crystal; symmetry; system; functional; result
La3NiAl3Sn2; P-62m; -; r2SCAN; g(E_F) 0.61 per eV per atom
Sr2PtCu3Sn4; P-4m2; -; r2SCAN; resistivity × MFP, worst axis 35.3 ×10⁻¹⁶ Ω m²
rhombohedral GaInMg₃O₆; R3m, #160; for T = 600 K; r2SCAN; "frequency below which phonons contribute 50% of κ_L in 100 nm grains 132 cm-1; frequency below which phonons contribute 90% of κ_L in 100 nm grains 326 cm-1"
Cu3PS4; P-43m; neutral P vacancy, 32-atom cell; r2SCAN; density of electronic states g(E) within roughly 0.4 eV on either side of the Fermi level 0.539 states/eV per atom